Q: What does HSE06+BSE give for tetragonal SiS₂ (I4/mcm, no. 140)?
A: The binding energy of the first direct exciton is 0.758 eV, the optical reflectivity at a wavelength of 589 nm is 13.85 % and the real part of the complex refractive index at 589 nm is 2.185.

Q: What does r²SCAN+rVV10 give for HgCdS4 (P21/c)?
A: The magnetization M is 0.00 μ_B/atom.

Q: What does r²SCAN give for rhombohedral BaLaAlTiO₆ (R3, no. 146)?
A: The atomic volume is 11.8 A^3/atom.

Task: estimate the r²SCAN result for MgZr2Au6 (C2/m).
Answer: shortest Mg–Au bond length 2.85 angstrom and shortest Zr–Au bond length 2.87 angstrom

Task: estimate the HSE result for orthorhombic Rb₂CuICl₃ (Aea2, no. 41).
Answer: calculated bandgap 2.34 eV

Task: estimate the AFQMC result for RbBiSeTe (R3m).
Answer: atomisation energy per atom 2.896 eV/atom

Task: estimate the r²SCAN result for Cr5Te6Se2 (C2/m).
Answer: DOS at the Fermi level 0.30 per eV per atom

Q: What does r²SCAN with spin–orbit coupling give for ZrP2 (Pnma) (remark: The undoped crystal's own electrons and holes change the coefficient by 10 μV/K or more up to 10²¹ per cm³ at 300 K, up to 10²¹ at 600 K and up to 10²¹ at 900 K, and the second set's often at heavier doping and lower temperature too. Those values, of which some even have their sign reversed, hang on the overlap, and on giving electrons and holes the same relaxation time. r2SCAN can close a real gap. HSE06 gives these bands no gap)?
A: The Seebeck coefficient S_c of the undoped material at 900 K is -26 uV/K.

Task: estimate the r²SCAN result for SrSO3 (P21/m).
Answer: n-type DOS effective mass 1.8 m_0, conduction band effective density of states N_c at room temperature 5.8e+19 per cm³, energy offset of the second conduction band from the first 0.05 eV, effective mass of holes 2.8 m_0, effective hole mass for density of states calculations 4.5 m_0 and effective density of states in the valence band at room temperature 2.4e+20 per cm³

Task: estimate the r²SCAN+rVV10 result for triclinic IrO₃F (P1̄, no. 2).
Answer: theoretical density 7.22 g/cc, E_compound − E_competing phases 85 meV per atom, atomisation energy per atom 4.22 eV/atom and DOS at the Fermi level 0.39 per eV per atom

Task: estimate the r²SCAN result for monoclinic GdUIr₂ (P2₁/m, no. 11).
Answer: Gd 5d projected DOS at the Fermi level (states/eV per Gd atom) 0.45, Gd 4f projected DOS at the Fermi level (states/eV per Gd atom) 0.026, U 6d projected DOS at the Fermi level (states/eV per U atom) 0.48, U 5f projected DOS at the Fermi level (states/eV per U atom) 1.13 and Ir 5d projected DOS at the Fermi level (states/eV per Ir atom) 0.14

Q: What does r²SCAN give for rhombohedral Ac₂S₃ (R3̄c, no. 167)?
A: The LTC in the direction of easiest heat flow at room temperature from the phonon Boltzmann equation at the r2SCAN level is 3.56 W/(m·K).

Q: What does r²SCAN shifted to the HSE06 gap give for orthorhombic KCa₄(BO₃)₃ (Ama2, no. 40)?
A: The refractive index at 589 nm for light polarized along a is 1.71, the refractive index for 589 nm light polarised parallel to the b-axis is 1.71 and the refractive index n in the crystallographic c direction at λ = 589 nm is 1.75.

Task: estimate the r²SCAN result for a zinc atom occupying an iron lattice site in Rh2O3(II)-type Fe₂O₃ (1-in-16 replacement).
Answer: calculated E_gap (HOMO-LUMO) 0.195 eV

Task: estimate the r²SCAN result for tetragonal Sr₂AgZn₄Si₃ (P4̄m2, no. 115).
Answer: abs. cross section per particle volume (small sphere in water, 400–700 nm) 11 μm²/μm³ and abs. cross section per particle volume (small sphere in water, 700–1350 nm) 8.0 μm²/μm³

Q: What does HSE give for triclinic C₅H₁₀N₃O₄P (P1̄, no. 2)?
A: The calculated bandgap is 4.24 eV.

Q: What does HSE06 with spin–orbit coupling give for n-type conduction in tetragonal BeCN₂ (I4̄m2, no. 119)?
A: The S (300 K, doping 1e+18 cm⁻³) is -552 uV/K, the S (300 K, doping 1e+19 cm⁻³) is -355 uV/K, the S (300 K, doping 1e+20 cm⁻³) is -170 uV/K and the S (300 K, doping 1e+21 cm⁻³) is -50 uV/K.

Task: estimate the HSE result for Kᵢ diffusion in CdTe (+1 charge state) (remark: this method missed its lab check).
Answer: migration energy for three-dimensional diffusion 0.96 eV

Q: What does r²SCAN give for the cubic PdBe₅(110) surface (F4̄3m, no. 216) (terminated by half a plane of Be over PdBe₃)?
A: The perpendicular relaxation of the outermost beryllium atoms away from the slab's central plane is -0.15 angstrom.

Q: What does r²SCAN give for BaPt2BiAs (P21/m)?
A: The resistivity × MFP, worst axis is 34.5 ×10⁻¹⁶ Ω m².

Q: What does r²SCAN, with independent particles give for cubic Bi₂Rh₂O₇ (Fd3̄m, no. 227)?
A: The film k at 248 nm is 1.90 and the film n at 248 nm is 2.84.

Q: What does HSE give for tetragonal Ba₂NbO₄ (I4/mmm, no. 139)?
A: The maximum absolute local magnetic moment on Nb (atomic-sphere integration) is 0.27 μ_B.

Q: What does r²SCAN give for monoclinic YP₃O₉ (Cc, no. 9)?
A: The avg. on-site spring constant k of Y is 251 N/m, the avg. on-site spring constant k of P is 1048 N/m and the avg. on-site spring constant k of O is 395 N/m.

Q: What does GW (G₀W₀@r²SCAN) give for monoclinic MgBe₂S₃ (Cc, no. 9)?
A: The calculated direct gap E_g^dir is 5.22 eV, the QP weight at the VBM is 0.80 and the quasiparticle renormalization factor Z at the CBM is 0.83.